DFT results

r²SCAN gives CsRhF4 (P-1, #2) a calculated band gap of 2.2 eV.